Simulation summary

When monoclinic Ir2InO6 (P2_1/m) is calculated with r2SCAN meta-GGA, the cell volume V (18 atoms) is 206.8 Å³. We ran rMS-RPBEl on trigonal SnGeSi4 (P3m1) and found that its cell volume V is 276.3 Å³, its number of atoms in the cell is 12 and its volume per atom is 23.03 Å³. We ran GFN1-xTB (tight binding) on Nb2Mo2Se3S3 (Pm) and found that its cell volume V (10 atoms) is 181.2 Å³ and its volume per atom is 18.12 Å³. When Rb2AgP (Cmcm) is calculated with DFT (PBEsol), the cell volume V is 482.7 Å³ and the number of atoms in the cell is 16. When Al2MgO4 spinel (Fd-3m) is calculated with r2SCAN meta-GGA, the cell volume V is 528.1 Å³ and the number of atoms in the cell is 56. When SnO2 (P42/nmc) is calculated with MACE-MPA-0+D3(BJ) (machine-learned potential), the cell volume V is 68.94 Å³ and the number of formula units Z is 2. When triclinic AuCaF5 (P-1) is calculated with B3LYP (remark: doubtful: it relaxed to a cell whose proportions differ from the given one's by over 8%), the cell volume V is 136.0 Å³ and the number of atoms in the cell is 7. We ran PET-OMAD-S (machine-learned potential) on monoclinic TaZr7Si8 (Cm) and found that its cell volume V is 542.4 Å³ and its number of formula units Z is 2. We ran r2SCAN meta-GGA on monoclinic V2O5 (Cc) and found that its cell volume V is 483.1 Å³, its number of formula units Z is 4 and its volume per atom is 17.25 Å³. When tetragonal AlAuTa2 (P4/mmm) is calculated with PET-OMat-S (machine-learned potential), the cell volume V (Z = 1) is 68.53 Å³. When InAlN2 (P3m1) is calculated with PBEsol+D3, the cell volume V is 51.00 Å³, the number of formula units Z is 1 and the volume per atom is 12.75 Å³. When monoclinic VCeKS4 (P2_1/m) is calculated with r2SCAN+rVV10, the cell volume V is 352.9 Å³ and the number of formula units Z is 2. We ran PET-OMat-S (machine-learned potential) on cubic Ba3NP (Pm-3m) and found that its cell volume V is 162.0 Å³ and its number of atoms in the cell is 5. We ran PET-OMat-S (machine-learned potential) on orthorhombic Ni4PtPd3Co (Fmm2) and found that its cell volume V is 468.7 Å³ and its number of formula units Z is 4. When Au2Zn (Cmc21) is calculated with r2SCAN+SOC, the cell volume V (Z = 4) is 200.2 Å³. We ran DFT (PBEsol) on orthorhombic CsIO3 (Pmn2_1) and found that its cell volume V is 196.6 Å³ and its number of formula units Z is 2.